First-principles data

formula & symmetry & system & method & remark & result \\
\hline
ZrSnF6 & P2/c & holes & HSE06 + SOC & - & absolute Seebeck coefficient S(T = 300 K) at doping level N = 1e+18 cm⁻³ 553 μV K⁻¹; absolute Seebeck coefficient S(T = 300 K) at doping level N = 1e+19 cm⁻³ 357 μV K⁻¹; absolute Seebeck coefficient S(T = 300 K) at doping level N = 1e+20 cm⁻³ 177 μV K⁻¹; absolute Seebeck coefficient S(T = 300 K) at doping level N = 1e+21 cm⁻³ 79 μV K⁻¹ \\
Li$_{2}$O & P4$_{2}$/mnm & hole transport & r²SCAN + SOC & - & absolute Seebeck coefficient S(T = 300 K) at doping level N = 1e+18 cm⁻³ 614 μV K⁻¹; absolute Seebeck coefficient S(T = 300 K) at doping level N = 1e+19 cm⁻³ 416 μV K⁻¹; absolute Seebeck coefficient S(T = 300 K) at doping level N = 1e+20 cm⁻³ 225 μV K⁻¹; absolute Seebeck coefficient S(T = 300 K) at doping level N = 1e+21 cm⁻³ 78 μV K⁻¹ \\
CaIn$_{2}$P$_{2}$ & P6$_{3}$/mmc & negative charge carriers (e⁻) & r²SCAN + SOC & The undoped crystal's own electrons and holes change the coefficient by 10 μV/K or more up to 10¹⁸ per cm³ at 900 K, and the second set's often at heavier doping and lower temperature too. Those values hang on the gap, and on giving electrons and holes the same relaxation time. r2SCAN usually makes a gap too narrow & absolute Seebeck coefficient S(T = 300 K) at doping level N = 1e+18 cm⁻³ -424 μV K⁻¹; absolute Seebeck coefficient S(T = 300 K) at doping level N = 1e+19 cm⁻³ -232 μV K⁻¹; absolute Seebeck coefficient S(T = 300 K) at doping level N = 1e+20 cm⁻³ -85 μV K⁻¹; absolute Seebeck coefficient S(T = 300 K) at doping level N = 1e+21 cm⁻³ -55 μV K⁻¹ \\
Ca3P3N7 & P2/c & holes & HSE06 + SOC & - & absolute Seebeck coefficient S(T = 300 K) at doping level N = 1e+18 cm⁻³ 647 μV K⁻¹; absolute Seebeck coefficient S(T = 300 K) at doping level N = 1e+19 cm⁻³ 449 μV K⁻¹; absolute Seebeck coefficient S(T = 300 K) at doping level N = 1e+20 cm⁻³ 256 μV K⁻¹; absolute Seebeck coefficient S(T = 300 K) at doping level N = 1e+21 cm⁻³ 83 μV K⁻¹ \\
zinc-blende CdSe & - & negative charge carriers (e⁻) & HSE06 + SOC & - & absolute Seebeck coefficient S(T = 300 K) at doping level N = 1e+18 cm⁻³ -218 μV K⁻¹; absolute Seebeck coefficient S(T = 300 K) at doping level N = 1e+19 cm⁻³ -73 μV K⁻¹ \\
Zn2SnGeAs4 & I-4 & holes & r²SCAN + SOC & The undoped crystal's own electrons and holes change the coefficient by 10 μV/K or more up to 10¹⁸ per cm³ at 600 K and up to 10¹⁹ at 900 K, and the second set's often at heavier doping and lower temperature too. Those values, of which some even have their sign reversed, hang on the gap, and on giving electrons and holes the same relaxation time. r2SCAN usually makes a gap too narrow. HSE06 gives these bands a gap of 0.82 eV & absolute Seebeck coefficient S(T = 300 K) at doping level N = 1e+18 cm⁻³ 435 μV K⁻¹; absolute Seebeck coefficient S(T = 300 K) at doping level N = 1e+19 cm⁻³ 245 μV K⁻¹; absolute Seebeck coefficient S(T = 300 K) at doping level N = 1e+20 cm⁻³ 101 μV K⁻¹; absolute Seebeck coefficient S(T = 300 K) at doping level N = 1e+21 cm⁻³ 40 μV K⁻¹ \\
ZnGaAlTeSe3 & P1 & holes & r²SCAN + SOC & - & absolute Seebeck coefficient S(T = 300 K) at doping level N = 1e+18 cm⁻³ 458 μV K⁻¹; absolute Seebeck coefficient S(T = 300 K) at doping level N = 1e+19 cm⁻³ 269 μV K⁻¹; absolute Seebeck coefficient S(T = 300 K) at doping level N = 1e+20 cm⁻³ 125 μV K⁻¹; absolute Seebeck coefficient S(T = 300 K) at doping level N = 1e+21 cm⁻³ 60 μV K⁻¹ \\
Mg$_{3}$Hf$_{2}$ZrN$_{6}$ & C2/m & negative charge carriers (e⁻) & r²SCAN + SOC & - & absolute Seebeck coefficient S(T = 300 K) at doping level N = 1e+18 cm⁻³ -493 μV K⁻¹; absolute Seebeck coefficient S(T = 300 K) at doping level N = 1e+19 cm⁻³ -297 μV K⁻¹; absolute Seebeck coefficient S(T = 300 K) at doping level N = 1e+20 cm⁻³ -123 μV K⁻¹; absolute Seebeck coefficient S(T = 300 K) at doping level N = 1e+21 cm⁻³ -32 μV K⁻¹ \\
Pb$_{4}$Zr$_{3}$TiO$_{12}$ & P1 & negative charge carriers (e⁻) & r²SCAN + SOC & - & absolute Seebeck coefficient S(T = 300 K) at doping level N = 1e+18 cm⁻³ -575 μV K⁻¹; absolute Seebeck coefficient S(T = 300 K) at doping level N = 1e+19 cm⁻³ -381 μV K⁻¹; absolute Seebeck coefficient S(T = 300 K) at doping level N = 1e+20 cm⁻³ -211 μV K⁻¹; absolute Seebeck coefficient S(T = 300 K) at doping level N = 1e+21 cm⁻³ -79 μV K⁻¹ \\
NiSiTe & Pca2$_{1}$ & hole transport & HSE06 + SOC & - & absolute Seebeck coefficient S(T = 300 K) at doping level N = 1e+18 cm⁻³ 36 μV K⁻¹; absolute Seebeck coefficient S(T = 300 K) at doping level N = 1e+19 cm⁻³ 36 μV K⁻¹; absolute Seebeck coefficient S(T = 300 K) at doping level N = 1e+20 cm⁻³ 40 μV K⁻¹; absolute Seebeck coefficient S(T = 300 K) at doping level N = 1e+21 cm⁻³ 43 μV K⁻¹ \\
Hg$_{4}$BeSe$_{5}$ & I$\bar{4}$ & negative charge carriers (e⁻) & r²SCAN + SOC & The undoped crystal's own electrons and holes change the coefficient by 10 μV/K or more up to 10¹⁸ per cm³ at 600 K and up to 10¹⁹ at 900 K, and the second set's often at heavier doping and lower temperature too. Those values hang on the gap, and on giving electrons and holes the same relaxation time. r2SCAN usually makes a gap too narrow. HSE06 gives these bands a gap of 0.50 eV & absolute Seebeck coefficient S(T = 300 K) at doping level N = 1e+18 cm⁻³ -85 μV K⁻¹; absolute Seebeck coefficient S(T = 300 K) at doping level N = 1e+19 cm⁻³ -42 μV K⁻¹ \\
Te2SO7 & Pmn21 & electrons & HSE06 + SOC & - & absolute Seebeck coefficient S(T = 300 K) at doping level N = 1e+18 cm⁻³ -588 μV K⁻¹; absolute Seebeck coefficient S(T = 300 K) at doping level N = 1e+19 cm⁻³ -391 μV K⁻¹; absolute Seebeck coefficient S(T = 300 K) at doping level N = 1e+20 cm⁻³ -209 μV K⁻¹; absolute Seebeck coefficient S(T = 300 K) at doping level N = 1e+21 cm⁻³ -85 μV K⁻¹ \\